Simulation summary

orthorhombic AlY2Si2 [Immm] by r2SCAN meta-GGA -> total magnetic moment 0.00 μB/formula unit
monoclinic Mn4BiCa3O12 [Pm] by r2SCAN meta-GGA -> total magnetic moment 13.0 μB/formula unit
chalcopyrite SnMgAs2 [I-42d] by vdW-DF3-opt2 -> total magnetic moment per formula unit 0.00 μB
orthorhombic BiAuRb6Te [Imm2] by r²SCAN+rVV10 -> magnetic moment per formula unit 0.00 μB
CuAl2GeSiAs5 [C2] by HSE06 hybrid DFT -> net moment per formula unit 0.00 μB
cubic ZnFeSr2O6 [Fm-3m] by r2SCAN meta-GGA -> magnetic moment per formula unit 4.0 μB
orthorhombic CuMn3K2P3 [Ama2] by r2SCAN meta-GGA -> total spin moment 0.00 μB/formula unit
orthorhombic V2PBr [Amm2] by DFT-LDA -> magnetic moment 0.00 μB/formula unit
monoclinic GaNaCs2F6 [C2/m] by r2SCAN meta-GGA -> net magnetic moment 0.00 μB/formula unit
cubic Fe31P [Fm-3m] by r2SCAN meta-GGA -> magnetic moment 80.31 μB per formula unit
cubic TiInF4 [P-43m] by LDA+U (remark: another spin order may be lower) -> magnetic moment 1.00 μB/formula unit
tetragonal AuPd9V2 [P4/mmm] by r2SCAN meta-GGA -> net magnetic moment 0.00 μB/formula unit